Computed values

Task: estimate the HSE06 result for Y2FeSbO7 [Imma].
Answer: calculated band gap 3.40 eV

Task: estimate the r2SCAN result for Tl2HSI [P4mm].
Answer: unit cell dimension a 5.956 angstrom, lattice parameter c 4.231 angstrom, volumetric mass density 6.293 g/cm³ and average nearest-neighbour interatomic distance 2.512 angstrom

Q: What does r2SCAN give for SrBi2O6 [P-31m]?
A: The enthalpy of formation is -1.49 eV per atom.

Task: estimate the r2SCAN+rVV10 result for Ca5Sn2Bi6 [Pbam].
Answer: ωp 0.23 eV, Fermi velocity vF (rms) 2.46 ×10⁵ m/s, smallest principal plasma frequency 0.19 eV and ωp,max 0.28 eV

Task: estimate the r2SCAN result for Ca2Fe3B5 [C2].
Answer: mean Bader atomic volume of calcium 13.2 Å³, mean Bader atomic volume of iron 12.8 Å³ and mean Bader atomic volume of boron 11.2 Å³

Task: estimate the r2SCAN + spin-orbit coupling result for TmPdAs [Pnma] (remark: The undoped crystal's own electrons and holes change the coefficient by 10 μV/K or more up to 10¹⁹ per cm³ at 300 K, up to 10²⁰ at 600 K and up to 10²⁰ at 900 K, and the second set's often at heavier doping and lower temperature too. Those values, of which some even have their sign reversed, hang on the gap, and on giving electrons and holes the same relaxation time. r2SCAN usually makes a gap too narrow. In the DFT code and without spin-orbit coupling, HSE06 gives these bands no gap).
Answer: σcc/τ at zero doping and T = 300 K 1.7 ×10¹⁸ per Ω m s, σcc/τ at zero doping and T = 600 K 5.0 ×10¹⁸ per Ω m s and σcc/τ at zero doping and T = 900 K 8.8 ×10¹⁸ per Ω m s

Task: estimate the HSE06 result for Na5VO5 [Pbcm].
Answer: calculated band gap 3.67 eV

Q: What does r2SCAN give for Zr5FePb3 [P63/mcm]?
A: The shear modulus of elasticity is 61.4 GPa, the Young's modulus of elasticity is 154 GPa, the Poisson's ratio ν is 0.26, the volumetric mass density is 9.52 g/cm³, the B is 106 GPa and the elastic anisotropy index Aᵁ is 0.03.

Q: What does r2SCAN+rVV10 give for RbCuSb2Cl8 [P-1]?
A: The zz component of the Rb electric-field-gradient tensor in its principal axis system is -2.47 ×10²¹ V/m², the rubidium electric field gradient (EFG) asymmetry parameter is 0.82, the absolute value of the nuclear quadrupole coupling constant of rubidium is 7.96 MHz, the highest ν_NQR(Rb) is 4.40 MHz, the zz component of the Cu electric-field-gradient tensor in its principal axis system is -8.72 ×10²¹ V/m² and the copper electric field gradient (EFG) asymmetry parameter is 0.33.

Task: estimate the r2SCAN result for Lu2RhHg [P4/mmm].
Answer: enthalpy of formation -0.76 eV per atom

Task: estimate the r2SCAN result for Ba6PtZn [P-31c].
Answer: volume magnetization μ0M 0.005 T and spin polarization at the Fermi level 10 %

Task: estimate the r2SCAN result for Nd5Fe2B6 [R-3m].
Answer: mean Bader atomic volume of neodymium 25.4 Å³, mean Bader atomic volume of iron 15.9 Å³ and mean Bader atomic volume of boron 8.8 Å³

Q: What does r2SCAN give for KNdPdO3 [C2/m]?
A: The enthalpy of formation is -2.15 eV per atom.

Q: What does r2SCAN give for Sr2Mg17 [P63/mmc] (300 K) (remark: metallic, and in good metals electrons carry most of the heat; the lattice part leaves out scattering by electrons, so may be too high)?
A: The lattice thermal conductivity κL is 1.8 W/(m K), the lattice thermal conductivity without isotope scattering is 1.9 W/(m K), the lattice contribution to the thermal conductivity with 100 nm grains is 1.4 W/(m K), the lattice thermal diffusivity (D_lat) is 1.2 mm²/s, the constant-volume volumetric heat capacity ρc_v is 1.51 MJ/(m³ K) and the heat-capacity-weighted mean anharmonic linewidth relative to frequency (%) is 2.0.

Q: What does r2SCAN give for RhPdAuSn [Pmmm]?
A: The mean Bader atomic volume of rhodium is 16.4 Å³, the mean Bader atomic volume of palladium is 15.9 Å³, the mean Bader atomic volume of gold is 18.1 Å³ and the mean Bader atomic volume of tin is 15.3 Å³.

Q: What does r2SCAN+rVV10 give for Ca3LaBi3 [P213]?
A: The Pugh's ductility index (B/G) is 1.67, the longitudinal wave velocity is 3.43 km/s, the S-wave velocity VS is 1.98 km/s, the mean sound velocity vm is 2.20 km/s, the Debye temp. is 205 K and the κph,min is 0.40 W/(m K).